Computed values

Formula, Symmetry, Case, Theory, Remark, Result
triclinic C20H14F4I2N4O2, P-1, -, r²SCAN+rVV10, -, shear modulus μ 5.6 GPa; Young's modulus 14.8 GPa; Poisson ratio 0.32; D_calc 2.14 g/cm³; inverse volume compressibility 10.9 GPa; universal anisotropy factor A_U 5.2
TlYMnSe3, Cmcm, -, r²SCAN+rVV10, -, magnetic moment per atom 0.0 μB per atom
hexagonal YNi6Si4(10-10) slab, P-6m2, 2 Ni termination above Si, r2SCAN, -, vacuum work function 4.5 eV
monoclinic Cu2HgSiTe2Se2, C2, -, r²SCAN + SOC, "The undoped crystal's own electrons and holes change the coefficient by 10 μV/K or more up to 10¹⁹ per cm³ at 600 K and up to 10²⁰ at 900 K, and the second set's often at heavier doping and lower temperature too. Those values, of which some even have their sign reversed, hang on the gap, and on giving electrons and holes the same relaxation time. r2SCAN usually makes a gap too narrow. HSE06 gives these bands a gap of 0.76 eV", "thermopower S (undoped, T = 300 K) -197 μV/K; thermopower S (undoped, T = 600 K) -150 μV/K; thermopower S (undoped, T = 900 K) -133 μV/K"
hexagonal MnGaAm3S7, P63, -, r2SCAN, -, formation energy per atom -1.6 eV atom⁻¹
orthorhombic BaCuCmTe3, Cmcm, -, r²SCAN+rVV10, -, effective mass of electrons along the crystallographic a axis 0.24 m_0; electron mass parallel to the b-axis 0.83 m_0; m_e* along c 1.5 m_0
rhombohedral CoNi3(10-11) slab, R-3m, a half layer of Ni termination above Ni and Co, r2SCAN, -, scalar surface stress ½ Tr f (positive if tensile) 1.9 N/m
tetragonal BPSe4, I-4, negative charge carriers (e⁻), r²SCAN + SOC, -, thermopower at 600 K for a doping level of 1e+18 cm⁻³ -590 μV/K; thermopower at 600 K for a doping level of 1e+19 cm⁻³ -393 μV/K; thermopower at 600 K for a doping level of 1e+20 cm⁻³ -201 μV/K; thermopower at 600 K for a doping level of 1e+21 cm⁻³ -56 μV/K